| Formula | Space group | Case | experimental value | Method | Remark | Result |
|---|---|---|---|---|---|---|
| TiTe5 | Cmcm | (041) surface | - | r²SCAN+D4 | - | vacuum work function 4.64 eV |
| perovskite GdCrO3 | - | - | - | DFT (r2SCAN) | - | ⟨μ_spin(Gd)⟩ including induced moments 6.98 Bohr magnetons; ⟨μ_spin(Cr)⟩ including induced moments 2.92 Bohr magnetons |
| Rb6AuH3Cl2 | No. 12 | - | - | r²SCAN+rVV10 | - | hole effective mass along the b axis 2.9 mₑ; hole effective mass at 3° from the a* axis 6.5 mₑ; hole effective mass at 3° from the c axis 20 mₑ |
| CaZrH6 | No. 225 | - | - | DFT (r2SCAN) | without LO-TO splitting | maximum zone-center phonon frequency (no LO-TO splitting) 1828 1/cm |
| Ba3PbV4O14 | No. 2 | - | - | r²SCAN with spin–orbit coupling | - | valence-band spin splitting Δv 0.00 meV; coefficient α of the SOC-induced valence-band spin splitting 0.00 eV Å; SOC-induced conduction-band spin splitting 0.00 meV; conduction band spin splitting parameter αc 0.00 eV Å |
| SrBiGaO4 | No. 63 | p-type conduction | - | HSE06 with spin–orbit coupling | - | maximum S²σ/τ at room temperature for abs(S) ≥ 100 μV/K 32 ×10¹⁰ W/(m K² s) |
| NbO2 | No. 205 | - | NbO2 (I41/a): density = 5.9 g/cm³ (X-ray) | DFT (r2SCAN) | - | ρ_calc 6.430 g cm⁻³; average nearest-neighbour interatomic distance 2.065 Å; cell parameter a 5.053 Å; average nearest-neighbor distance at the 6-coordinate Nb site 2.065 Å |
| MnZrSe3 | No. 11 | - | - | r²SCAN+rVV10 | - | energy offset ΔE to the next same-spin valence band 0.03 eV |
| CaCl2·2H2O | No. 60 | p-type conduction | - | r²SCAN with spin–orbit coupling | - | Seebeck coefficient at room temperature and a carrier concentration of 1e+18 cm⁻³ 781 μV K⁻¹; Seebeck coefficient at room temperature and a carrier concentration of 1e+19 cm⁻³ 583 μV K⁻¹; Seebeck coefficient at room temperature and a carrier concentration of 1e+20 cm⁻³ 384 μV K⁻¹; Seebeck coefficient at room temperature and a carrier concentration of 1e+21 cm⁻³ 189 μV K⁻¹ |
| Nb8Cr | I4/mmm | - | - | SevenNet-0 (machine-learned potential) | - | incompressibility 172 GPa |
| BiReO4 | No. 63 | - | - | r²SCAN+DMFT at 600 K with no U on the anions | - | DMFT optical conductivity integrated up to 0.5 eV, normalized to the band-structure value 91 %; T_vis of a 10 nm film from DMFT 63.6 %; DMFT solar absorptance of a flat metal surface 56 %; optical absorption coefficient α at λ = 633 nm (DMFT) 36.4 per μm; 633 nm optical reflectivity within DMFT 37 %; energy gap of the paramagnetic phase in the DMFT optical-response calculation 0.0 eV |
| TbBi2O4Br | No. 123 | small electron polaron | - | DFT (r2SCAN) | no self-trapped carrier was found | energy gain upon self-trapping 0.00 eV |